Computed values

Q: What does DFT-r2SCAN give for cubic TlPd3O4 [Fm-3m] (evaluated at temperature T = 300 K)?
A: The heat-carrier mean free path (median) is 27 nm, the κ-weighted median phonon speed is 1.9 km/s and the median relaxation time τ of the heat carriers is 17 ps.

Task: estimate the DFT-r2SCAN result for orthorhombic YCuO3 [Pbcm] (evaluated at temperature T = 300 K).
Answer: heat-carrier mean free path (median) 56 nm, κ-weighted median phonon speed 3.4 km/s and median relaxation time τ of the heat carriers 14 ps

Task: estimate the DFT-r2SCAN result for tetragonal BeS [P42/mnm] (evaluated at temperature T = 600 K).
Answer: heat-carrier mean free path (median) 36 nm, κ-weighted median phonon speed 4.3 km/s and median relaxation time τ of the heat carriers 8.6 ps

Q: What does r²SCAN+rVV10 give for KSmS2 [R-3m] (at 600 K)?
A: The heat-carrier mean free path (median) is 11 nm, the κ-weighted median phonon speed is 2.3 km/s and the median relaxation time τ of the heat carriers is 4.7 ps.

Task: estimate the DFT-r2SCAN result for clinopyroxene MgGeO3 [C2/c] (at 300 K).
Answer: heat-carrier mean free path (median) 75 nm, κ-weighted median phonon speed 3.9 km/s and median relaxation time τ of the heat carriers 16 ps

Task: estimate the DFT-r2SCAN result for tetragonal Cu2MnGaSe4 [I-4] (evaluated at temperature T = 300 K).
Answer: heat-carrier mean free path (median) 160 nm, κ-weighted median phonon speed 2.1 km/s and median relaxation time τ of the heat carriers 75 ps

Q: What does r²SCAN+rVV10 give for δ-Sb2Te (evaluated at temperature T = 600 K)?
A: The heat-carrier mean free path (median) is 5.3 nm, the κ-weighted median phonon speed is 1.3 km/s and the median relaxation time τ of the heat carriers is 4.1 ps.

Task: estimate the DFT-r2SCAN result for tetragonal Y2Ge2O7 (evaluated at temperature T = 300 K).
Answer: heat-carrier mean free path (median) 42 nm, κ-weighted median phonon speed 2.9 km/s and median relaxation time τ of the heat carriers 11 ps

Q: What does DFT-r2SCAN give for hexagonal La3CuSnS7 [P63] (evaluated at temperature T = 300 K)?
A: The heat-carrier mean free path (median) is 47 nm, the κ-weighted median phonon speed is 2.3 km/s and the median relaxation time τ of the heat carriers is 20 ps.

Q: What does r²SCAN+rVV10 give for monoclinic La4N2Te3 [C2/m] (evaluated at temperature T = 600 K)?
A: The heat-carrier mean free path (median) is 5.1 nm, the κ-weighted median phonon speed is 1.7 km/s and the median relaxation time τ of the heat carriers is 3.8 ps.

Task: estimate the DFT-r2SCAN result for BaBi2Mo4O16 [C2/c] (at 300 K).
Answer: heat-carrier mean free path (median) 8.1 nm, κ-weighted median phonon speed 1.8 km/s and median relaxation time τ of the heat carriers 4.2 ps

Q: What does DFT-r2SCAN give for monoclinic ScGaO3 [C2/c] (evaluated at temperature T = 300 K)?
A: The heat-carrier mean free path (median) is 97 nm, the κ-weighted median phonon speed is 3.7 km/s and the median relaxation time τ of the heat carriers is 23 ps.

Task: estimate the r²SCAN+U result for Cd2Mn3O8 [C2/m] (at 600 K).
Answer: heat-carrier mean free path (median) 25 nm, κ-weighted median phonon speed 3.2 km/s and median relaxation time τ of the heat carriers 7.6 ps

Task: estimate the DFT-r2SCAN result for Zr2N2Se [P63/mmc] (at 300 K).
Answer: heat-carrier mean free path (median) 44 nm, κ-weighted median phonon speed 3.1 km/s and median relaxation time τ of the heat carriers 13 ps

Q: What does r²SCAN+U give for tetragonal MgInCrO4 [P4122] (evaluated at temperature T = 600 K)?
A: The heat-carrier mean free path (median) is 120 nm, the κ-weighted median phonon speed is 3.5 km/s and the median relaxation time τ of the heat carriers is 25 ps.

Task: estimate the DFT-r2SCAN result for tetragonal inverse spinel Zn2GeO4 (evaluated at temperature T = 300 K).
Answer: heat-carrier mean free path (median) 150 nm, κ-weighted median phonon speed 3.7 km/s and median relaxation time τ of the heat carriers 32 ps